Simulation summary

We ran MACE-MPA-0 (machine-learned potential) on beta′-AuZn (uniaxial [111] strain of +1%, laterally clamped) (remark: without LO-TO splitting) and found that its highest phonon wavenumber at q = 0 (without LO–TO splitting) is 123 cm-1.

When Sr2CdAs2 in Cmc21 is calculated with r2SCAN meta-GGA, the density ρ is 5.01 g/cm³, the decomposition energy (negative if stable) is -77 meV per atom and the cohesive energy per atom is 3.23 eV atom⁻¹.

We ran r2SCAN meta-GGA on sodium trifluoroberyllate (NaBeF3) in R-3c and found that its ion-clamped dielectric constant is 1.78.

When yttrium nickel borocarbide (YNi2B2C) in I4/mmm ((001) biaxial strain, ε∥ = -3%, ε⊥ = 0) is calculated with DFT (PBEsol), the product of resistivity and electron mean free path along the c direction is 9.876 10⁻¹⁶ Ω m², the energy difference ΔE with respect to the unstrained lattice is 29.56 meV per atom and the average in-plane stress (tensile positive) is -16.15 GPa.

We ran DFT (PBEsol) on In2N4ScY in R-3m and found that its ΘD (elastic) is 533.1 K.

When nickel disilicide (NiSi2) in Fm-3m (under an applied pressure of 10 GPa) is calculated with DFT (PBE), the density of states N(E) averaged over approximately EF ± 0.2 eV is 0.291 states/eV per atom and the mean Fermi velocity ⟨vF⟩ is 6.421 10⁵ m/s.

When Ba3BiIn9Te2 in I4/mmm is calculated with r²SCAN+rVV10, the total magnetic moment per atom is 0.00 μB/atom.

When AsPb4Se3 in R-3m is calculated with r2SCAN meta-GGA, the density ρ is 8.27 g/cm³, the decomposition energy (negative if stable) is 66 meV per atom, the cohesive energy per atom is 3.18 eV atom⁻¹ and the N(EF) is 0.45 per eV per atom.

We ran HSE06 hybrid DFT on Co(OH)2 in P-3m1 and found that its maximum magnetic moment on an individual atom is 2.65 μB, its net magnetization is 0.00 T and its energy by which FM order is favored over the best competing order is 1 meV per magnetic atom.

We ran PET-MAD-S 1.6 (machine-learned potential) on CN2NbTa2 in P-6m2 (remark: without LO-TO splitting) and found that its highest phonon wavenumber at q = 0 (without LO–TO splitting) is 699 cm-1.

We ran r2SCAN meta-GGA on Nb2Re in I4/mmm and found that its total magnetic moment per atom is 0.00 μB/atom.

When Ba4MoO12P2 in P-3m1 is calculated with HSE06 hybrid DFT, the theoretical electronic band gap is 5.45 eV.

When SbAsS3 in P21/c (species: O2, start: crystal) is calculated with r2SCAN meta-GGA (remark: the crystal is unstable), the energy release (−ΔE) on reactive uptake of O2 is 3.84 eV per molecule.

When the neutral silicon self-interstitial (Si_i) in ordered Hf0.25Ti0.75Si in Pm (cell size N_atoms = 32) is calculated with DFT (PBEsol), the greatest distance moved by any host atom is 0.312 Å.

When NpPa3 in Pm-3m is calculated with DFT (PBE), the total magnetic moment per atom is 0.00 μB/atom.

When barium orthothiosilicate (Ba2SiS4) in Ama2 is calculated with r²SCAN+rVV10, the formation energy from the elements is -1.85 eV atom⁻¹.